Calculated properties

At the r²SCAN level, α-LaS$_2$ shows a B/G of 1.90, a compressional wave velocity of 5.10 km/s, a transverse speed of sound of 2.84 km/s, a mean sound speed of 3.16 km/s, a Debye temperature (Θ$_D$) of 329 K and a minimum lattice thermal conductivity of 0.73 W/m·K.